DFT (r2SCAN) predicts that Zr2TiPd4P4 (space group Pm) has a Ti-site Vzz of -1.82 ×10²¹ V/m², a ηQ(Ti) of 0.04, a magnitude of the Ti quadrupole coupling constant of 10.9 MHz and a highest Ti NQR frequency of 2.34 MHz.